YSbO₄ (P2₁/c, no. 14), NM calculation
functional: r²SCAN+rVV10
volumetric mass density: 5.58 g/cc
cohesive energy Ec: 5.61 eV atom⁻¹

Ba₅Ge₂Bi (I4/mcm, no. 140)
functional: r2SCAN
electron count per formula unit in the interstitial region: 0.19

Pd₄Se (P-42₁c, no. 114)
functional: r2SCAN
average on-site IFC (Pd): 100 N/m
average on-site IFC (Se): 155 N/m

Ge₂N₃H (Cmc2₁, no. 36)
functional: the study of doping limits (r²SCAN, against HSE06's band edges)
n-type Fermi-level pinning position below the conduction band edge: 0.44 eV
VBM-referenced Fermi energy at the hole-doping limit: 1.96 eV
min(n-type doping limit below CBM, p-type doping limit above VBM): 0.44 eV

NiCu₂Al₃ (P4/mmm, no. 123), lithium-on-copper substitution (Li(Cu)), 1 out of 8
functional: r²SCAN+rVV10
energy of substitution: 0.2 eV

RbAl(NH₂)₄ (P4/n, no. 85), CB electrons
functional: HSE06 with spin–orbit coupling
maximum power factor per unit relaxation time (PF/τ) at 300 K: 2.7 ×10¹⁰ W/(m K² s)
maximum power factor per unit relaxation time (PF/τ) at 600 K: 7.6 ×10¹⁰ W/(m K² s)
maximum power factor per unit relaxation time (PF/τ) at 900 K: 14 ×10¹⁰ W/(m K² s)

CsCl-type ammonium chloride (P-43m, no. 215)
functional: BLYP
second-order elastic constant C33: 39.9 GPa
second-order elastic constant C44: 6.4 GPa
second-order elastic constant C66: 6.4 GPa

Hf3Ni3As4 (I-43d)
functional: r2SCAN
max. phonon frequency: 302 cm^-1
average phonon frequency: 173 cm^-1
ΘD from the first moment of the phonon DOS: 331 K
widest gap in the phonon density of states: 11 cm^-1
zero-point energy correction: 32.1 meV atom⁻¹
specific heat at constant volume at 298 K: 0.231 kJ/(kg K)

Ba₂Pd₄InGe₃ (P-4m2, no. 115)
functional: r2SCAN
remark: metallic, and in good metals electrons carry most of the heat
ratio of bulk modulus to shear modulus: 3.64
speed of longitudinal sound waves: 3.72 km/s
sound velocity vT (shear mode): 1.67 km/s
mean sound speed: 1.88 km/s
Debye temperature (ΘD): 200 K
minimum lattice thermal conductivity: 0.50 W/(m K)

CaFeTeO₆ (P312, no. 149), neutral interstitial hydrogen (Hᵢ), 27-atom host supercell
functional: r2SCAN
total spin moment ms of the cell: 13 μB
highest spin moment of any atom: 3.554 μB

HfTi₃N₄ (Pm-3m, no. 221), vacancy-mediated nitrogen self-diffusion, path: the easiest
functional: r²SCAN on a learned potential's paths
activation energy for migration: 2.93 eV

Zr2Cu3Ga4 (Cmce)
functional: r2SCAN
ωp: 3.59 eV
rms electron group velocity at EF: 4.88 ×10⁵ m/s
figure of merit ρ0λ: 19.8 ×10⁻¹⁶ Ω m²
minimum unscreened plasma frequency: 3.00 eV
maximum plasma frequency: 4.23 eV
product of bulk resistivity and mean free path (ρ0λ) along the optimal axis: 14.5 ×10⁻¹⁶ Ω m²

Cu₅In (C2/m, no. 12)
functional: r2SCAN
formation energy: 0.0 eV atom⁻¹

SrPuO₄ (C2/m, no. 12)
functional: r²SCAN+U
average Bader volume per Sr atom: 15.7 Å^3
average Bader volume per Pu atom: 13.6 Å^3
average Bader volume per O atom: 13.1 Å^3

zirconium disulphide (P-3m1, no. 164)
functional: r²SCAN+rVV10
lattice thermal conductivity along the a axis at 300 K from the Boltzmann transport equation with r2SCAN: 16.70 W/(m K)
κL along b at 300 K (r2SCAN, phonon BTE): 16.70 W/(m K)
r2SCAN BTE lattice thermal conductivity along c at 300 K: 3.46 W/(m K)
MFP below which phonons contribute 50% of κ_lat at 300 K (r²SCAN, BTE): 77.8 nm
κL (avg., isotopically pure, 300 K, r2SCAN-BTE): 12.46 W/(m K)
Γ_4ph/Γ_total of heat-carrying phonons at 300 K (r2SCAN, BTE): 6.7 %
lab value: thermal conductivity 2.22 W/(m K)

Ca₂Mn₃O₈ (C2/m, no. 12), evaluated at temperature T = 600 K
functional: r²SCAN+U
intragranular κ_lat along the a axis (grain size 100 nm): 4.3 W/(m K)
κL along b in a single 100 nm grain: 6.5 W/(m K)
κL ∥ c (within one 100 nm grain): 7.0 W/(m K)